Calculated properties

formula, space group, case, theory, remark, result
Sn5SSe2Te2, I4mm, -, GGA-PBEsol, -, V/N 28.0 Å^3/atom
Ta6Mn5Co, Immm, -, r2SCAN meta-GGA, -, V_zz(Co) 0.68 ×10²¹ V/m²; quadrupole asymmetry parameter for cobalt 0.13; magnitude of the Co quadrupole coupling constant 6.89 MHz; highest zero-field quadrupole resonance frequency of the Co nuclei 1.47 MHz
film of hexagonal Sm(0001) on monoclinic ZnSiO3(110), -, -, r²SCAN+rVV10, this method failed a lab check: work of separation, W_sep 2.62 J/m2
EuCdGeS4, Ama2, -, GGA-PBEsol, -, V/N 22.8 Å^3/atom
MnSeTe, -, "sheet, two layers, parallel, Se over Mn", HSE06 hybrid DFT, doubtful, work function Φ 4.90 eV
Zr2Ni3Rh3 intermetallic, Pmmm, -, r2SCAN meta-GGA, -, total magnetic moment per atom 0.23 μ_B/atom
HgCd3Te4 (mercury cadmium telluride), P-43m, -, r²SCAN+rVV10, -, bandgap pressure coefficient α_P 66.4 meV/GPa; calculated dE_g/d ln V -2.85 eV; calculated volume deformation potential of the minimum direct band gap -2.85 eV; bulk modulus (K) 42.9 GPa
CsRbNa2S2 (cesium rubidium sodium sulfide), P4mm, -, HSE06 hybrid DFT, -, calculated E_gap 3.36 eV
CdZn4S5, P3m1, "Cd on Zn's site, site 1b at 1/3 2/3 0.1, in the growth that favours it most", r²SCAN with HSE06 band edges, -, formation energy with the Fermi level at midgap 0.06 eV
SrIrIn3Ga intermetallic, Pmma, -, r2SCAN meta-GGA, -, V_zz(Sr) -4.25 ×10²¹ V/m²; quadrupole asymmetry parameter for strontium 0.97; magnitude of the Sr quadrupole coupling constant 31.4 MHz; highest zero-field quadrupole resonance frequency of the Sr nuclei 4.81 MHz; V_zz(Ga) 7.57 ×10²¹ V/m²; quadrupole asymmetry parameter for gallium 0.62
BiSF, Pnma, -, HSE06 hybrid DFT, -, high-frequency dielectric constant 7.68; optical index n 2.77; birefringence δ 0.192; sub-bandgap reflectance 0.221; electronic polarisability 9.22 Å³ per formula unit
film of tetragonal Cu2ZnGeS4(110) on cubic La2Hf2O7(110), -, -, r²SCAN+rVV10, -, W_sep 0.51 J/m2; shortest interatomic distance across the interface 1.90 Å; interface dipole potential step ΔV 1.07 eV
Ga2Se5 (gallium selenide), I4/m, temp. 600 K, r²SCAN+rVV10, -, lattice thermal conductivity 1.8 W/mK; lattice contribution to thermal conductivity in the isotopically pure limit 1.8 W/mK; lattice thermal conductivity at a grain size of 100 nm 1.3 W/mK; phonon thermal diffusivity D_ph 1.1 mm²/s; isochoric volumetric heat capacity 1.68 MJ/(m³ K); heat-capacity-weighted anharmonic phonon linewidth as a percentage of frequency 4.8
Ni2(TeO3)Cl2, P2_1/m, -, HSE06 hybrid DFT, -, calculated E_gap 3.72 eV
AlVO3 (aluminum vanadium oxide), P2_1/m, -, HSE06 hybrid DFT, -, high-frequency dielectric constant 3.59; optical index n 1.89; birefringence δ 0.191; sub-bandgap reflectance 0.095; electronic polarisability 5.97 Å³ per formula unit
Zr2FeSi3 (zirconium iron silicide), P6_3/mmc, -, GGA-PBEsol, without LO-TO splitting, maximum zone-center phonon frequency (no LO-TO splitting) 436 cm⁻¹